- silver chloride (Cmcm), (010) face: r²SCAN+rVV10 (remark: about 0.5 eV more on a face of like energy; the crystal distorts in a learned potential) surface ionization potential (semilocal DFT) 6.85 eV, E_vac − E_CBM (semilocal DFT) 5.33 eV [expt.: AgCl (Fm-3m): surface ionisation energy 7.55 eV (UPS), surface electron affinity 3 eV]
- Mg2CoAl3O8 (R-3m), (01-12) surface: r²SCAN+rVV10 (remark: from the mean of two faces 0.4 eV apart) surface ionization potential (semilocal DFT) 5.50 eV, E_vac − E_CBM (semilocal DFT) 3.28 eV
- B1 strontium sulfide, (100) face: r²SCAN+rVV10 surface ionization potential (semilocal DFT) 4.85 eV, E_vac − E_CBM (semilocal DFT) 2.00 eV
- chalcopyrite magnesium germanium arsenide, (110) face, atoms: as cut: r²SCAN+rVV10 surface ionization potential (semilocal DFT) 4.98 eV, E_vac − E_CBM (semilocal DFT) 3.88 eV
- SbSiTe3 (R-3), (0001) surface, atoms: as cut, against: water: r²SCAN+rVV10 surface ionization potential (semilocal DFT) 4.36 eV, E_vac − E_CBM (semilocal DFT) 3.83 eV
- AlGa2F7 (Cmcm), (010) face: r²SCAN+rVV10 surface ionization potential (semilocal DFT) 6.37 eV, E_vac − E_CBM (semilocal DFT) 2.12 eV
- NbCoO4 (C2/m), (110) face, atoms: as cut: r²SCAN+rVV10 surface ionization potential (semilocal DFT) 6.06 eV, E_vac − E_CBM (semilocal DFT) 4.91 eV